Computed values

[r2SCAN] PbBi8Si7O28 in Cm: magnetic moment = 0.00 μB/atom
[PBEsol] Al7Cu6PdSe14 in #115: magnetic moment = 0.00 μB/atom